[DFT-r2SCAN] Al2Pd4LaCa (#187): interband contribution to ε2 at 0.5 eV = 96, interband contribution to ε2 at 0.75 eV = 48, interband contribution to ε2 at 1 eV = 22, interband contribution to ε2 at 1.25 eV = 12, interband contribution to ε2 at 1.5 eV = 9.0, interband contribution to ε2 at 2 eV = 7.6
[DFT-r2SCAN] Al2C (#164): interband contribution to ε2 at 3 eV = 12, interband contribution to ε2 at 5 eV = 8.2
[DFT-r2SCAN] AuMg11Y (#12): interband contribution to ε2 at 3 eV = 7.1, interband contribution to ε2 at 5 eV = 1.7
[r2SCAN+rVV10] CsAmSe2 (R-3m): interband contribution to ε2 at 3 eV = 1.3, interband contribution to ε2 at 5 eV = 5.5
[DFT-r2SCAN] Nb2ScC2 (#15): interband contribution to ε2 at 3 eV = 11, interband contribution to ε2 at 5 eV = 10
[DFT-r2SCAN] SnZn8Mg3 (#156): interband contribution to ε2 at 3 eV = 8.9, interband contribution to ε2 at 5 eV = 1.7
[DFT-r2SCAN] PtLa2O4 (#139): interband contribution to ε2 at 0.5 eV = 0.01, interband contribution to ε2 at 0.75 eV = 0.00, interband contribution to ε2 at 1 eV = 0.00, interband contribution to ε2 at 1.25 eV = 0.01, interband contribution to ε2 at 1.5 eV = 0.18, interband contribution to ε2 at 2 eV = 1.1
[DFT-r2SCAN] Ca2MgPt4Sb3 (P-4m2): interband contribution to ε2 at 0.5 eV = 52, interband contribution to ε2 at 0.75 eV = 34, interband contribution to ε2 at 1 eV = 16, interband contribution to ε2 at 1.25 eV = 15, interband contribution to ε2 at 1.5 eV = 16, interband contribution to ε2 at 2 eV = 9.3
[DFT-r2SCAN] Au5Sr6As (#71): interband contribution to ε2 at 3 eV = 6.3, interband contribution to ε2 at 5 eV = 5.1
[DFT-r2SCAN] Sn4Zn2Sr3 (#12): interband contribution to ε2 at 3 eV = 13, interband contribution to ε2 at 5 eV = 5.5
[DFT-r2SCAN] Ga8Ag2Pd (#12): interband contribution to ε2 at 3 eV = 12, interband contribution to ε2 at 5 eV = 4.0
[DFT-r2SCAN] YCu4P2 (P42/mnm): interband contribution to ε2 at 3 eV = 14, interband contribution to ε2 at 5 eV = 7.8
[DFT-r2SCAN] PtFe2Mn (#139): interband contribution to ε2 at 0.5 eV = 26, interband contribution to ε2 at 0.75 eV = 23, interband contribution to ε2 at 1 eV = 26, interband contribution to ε2 at 1.25 eV = 28, interband contribution to ε2 at 1.5 eV = 34, interband contribution to ε2 at 2 eV = 27
[DFT-r2SCAN] PtPdV2 (#123): interband contribution to ε2 at 3 eV = 19, interband contribution to ε2 at 5 eV = 8.8
[DFT-r2SCAN] RhNi2Mg6 (#71): interband contribution to ε2 at 0.5 eV = 103, interband contribution to ε2 at 0.75 eV = 44, interband contribution to ε2 at 1 eV = 30, interband contribution to ε2 at 1.25 eV = 23, interband contribution to ε2 at 1.5 eV = 22, interband contribution to ε2 at 2 eV = 16
[DFT-r2SCAN] Al5Y4Si2 (#10): interband contribution to ε2 at 0.5 eV = 63, interband contribution to ε2 at 0.75 eV = 40, interband contribution to ε2 at 1 eV = 34, interband contribution to ε2 at 1.25 eV = 27, interband contribution to ε2 at 1.5 eV = 20, interband contribution to ε2 at 2 eV = 20